Compound  System  Functional  Surface ionisation energy [eV]
β-O6P2Zn  (100)-oriented surface, terminated by O over O, half a plane of O and P, from the bulk band edges  HSE06  11.6